DFT results

r2SCAN run on MgP₂O₆ in No. 15 finished: m_e* along c = 0.42 m_e, electron effective mass along the b axis = 0.54 m_e, effective electron mass along a* = 0.62 m_e
r2SCAN run on K2PbP2O7 in P-1 finished: effective electron mass at 22° to the a* axis = 0.79 m_e, effective mass of electrons at an angle of 22° to [11̄1] = 1.5 m_e, electron effective mass m_e* at 18° from the (001) normal = 2.4 m_e
r²SCAN+U run on V₆O₁₁ in No. 2 finished: electron effective mass at 4° from the b axis = 3.5 m_e, electron effective mass at 29° from the a axis = 4.6 m_e, electron effective mass m_e* at 25° from the (001) normal = 15 m_e
r²SCAN+rVV10 run on SrInBF₆ in No. 1 finished: electron effective mass at 2° from the a axis = 0.49 m_e, effective mass of electrons at an angle of 21° to [011̄] = 2.1 m_e, effective mass of electrons at an angle of 11° to [11̄1̄] = 3.2 m_e
r²SCAN+rVV10 run on AgAsBr₄ in No. 15 finished: electron effective mass m_e* at 14° from the (001) normal = 1.0 m_e, electron effective mass at 14° from the a axis = 1.9 m_e, electron effective mass along the b axis = 3.4 m_e
r²SCAN+rVV10 run on Tl2GeO3 in Cmc21 finished: conduction-band effective mass along a = 0.23 m_e, m_e* along c = 0.44 m_e, electron effective mass along the b axis = 0.49 m_e
r²SCAN+rVV10 run on KSrInAs2 in C2/m finished: electron effective mass along the b axis = 0.10 m_e, electron effective mass at 9° from the a axis = 0.13 m_e, electron effective mass m_e* at 9° from the (001) normal = 0.28 m_e
r²SCAN+U+rVV10 run on C₄H₁₂CoO₉ in No. 9 finished: effective electron mass at 2° to the a* axis = 29 m_e, electron effective mass along the b axis = 43 m_e
r2SCAN run on BaBe2CdH8 in P-3m1 finished: electron effective mass in the ab plane = 0.99 m_e, m_e* along c = 0.70 m_e
r²SCAN+U run on Ni5O8 in C2/m finished: electron effective mass m_e* at 23° from the (001) normal = 0.97 m_e, electron effective mass along the b axis = 2.5 m_e, electron effective mass at 23° from the a axis = 3.7 m_e
r2SCAN run on LaAsP4 in P21/m finished: effective mass of electrons at an angle of 12° to [101] = 0.33 m_e, effective mass of electrons at an angle of 7° to [101̄] = 0.59 m_e, electron effective mass along the b axis = 0.76 m_e
r²SCAN+rVV10 run on Sr₂TlKCl₆ in No. 146 finished: electron effective mass in the ab plane = 1.3 m_e, m_e* along c = 0.68 m_e
r²SCAN+rVV10 run on Er₂HoCs₃S₆ in No. 12 finished: conduction-band effective mass along a = 0.43 m_e, electron effective mass along the b axis = 0.43 m_e, m_e* (⊥ ab) = 0.55 m_e
r2SCAN run on Cs2PbZr3O8 in R3m finished: electron effective mass in the ab plane = 0.62 m_e, m_e* along c = 1.1 m_e
r²SCAN+U run on MnCu₂O₅ in No. 2 finished: electron effective mass at 4° from the a axis = 2.2 m_e, electron effective mass at 22° from the b axis = 9.9 m_e, electron effective mass m_e* at 8° from the (001) normal = 33 m_e
r²SCAN+rVV10 run on C₁₆H₂₈N₂O₁₆S₂ in No. 2 finished: electron effective mass along the b axis = 2.2 m_e
r²SCAN+rVV10 run on KCsPo in No. 129 finished: electron effective mass in the ab plane = 0.25 m_e, m_e* along c = 0.23 m_e
r²SCAN+rVV10 run on Ga₂CuSe₃Cl in No. 8 finished: electron effective mass along the b axis = 0.16 m_e, electron mass 17° off the c-axis = 0.25 m_e, effective electron mass at 17° to the a* axis = 0.30 m_e
r²SCAN+rVV10 run on IrSe₂F in No. 156 finished: electron effective mass in the ab plane = 0.77 m_e, m_e* along c = 1.0 m_e
r2SCAN run on CrRbP₂S₇ in No. 5 finished: electron effective mass along the b axis = 1.7 m_e, electron effective mass m_e* at 12° from the (001) normal = 25 m_e, electron effective mass at 12° from the a axis = 50 m_e
r2SCAN run on AuCuSe₄ in No. 11 finished: electron mass 4° off the c-axis = 0.16 m_e, effective electron mass at 4° to the a* axis = 0.59 m_e, electron effective mass along the b axis = 1.8 m_e
r2SCAN run on SrIrO4 in C2/c finished: electron mass 25° off the c-axis = 1.5 m_e, electron effective mass along the b axis = 3.5 m_e, effective electron mass at 25° to the a* axis = 4.2 m_e
r2SCAN run on BiAgOS in No. 54 finished: conduction-band effective mass along a = 0.24 m_e, m_e* along c = 0.25 m_e, electron effective mass along the b axis = 0.89 m_e
r²SCAN+rVV10 run on Ba(OH)₂·H₂O in No. 26 finished: m_e* along c = 0.45 m_e, electron effective mass along the b axis = 0.49 m_e, conduction-band effective mass along a = 0.57 m_e
r²SCAN+rVV10 run on C₁₅H₁₈BrNO₃ in No. 4 finished: electron effective mass along the b axis = 28 m_e
r²SCAN+rVV10 run on RhBrCl₂ in No. 12 finished: effective mass of electrons at an angle of 13° to [101] = 1.1 m_e, electron effective mass along the b axis = 2.7 m_e, effective mass of electrons at an angle of 13° to [101̄] = 3.3 m_e
r²SCAN+rVV10 run on C8H17NSSi in P-1 finished: electron effective mass at 12° from the a axis = 1.4 m_e, electron effective mass m* along a direction tilted 14° from the reciprocal axis b* = 6.2 m_e
r2SCAN run on ZrSb₄O₁₂ in No. 139 finished: electron effective mass in the ab plane = 0.47 m_e, m_e* along c = 0.34 m_e
r²SCAN+rVV10 run on WZnO₄ in No. 15 finished: electron mass 15° off the c-axis = 1.9 m_e, electron effective mass along the b axis = 3.7 m_e, effective electron mass at 15° to the a* axis = 4.6 m_e
r2SCAN run on Rb₂CsBO₃ in No. 59 finished: electron effective mass along the b axis = 0.43 m_e, m_e* along c = 0.48 m_e, conduction-band effective mass along a = 0.50 m_e
r²SCAN+rVV10 run on CaSn(H2PO2)6 in R-3 finished: electron effective mass in the ab plane = 6.2 m_e, m_e* along c = 2.4 m_e
r²SCAN+rVV10 run on C₉H₁₀ClF₂NPd in No. 2 finished: electron effective mass m* along a direction tilted 7° from the reciprocal axis b* = 4.3 m_e, electron effective mass at 13° from the a axis = 12 m_e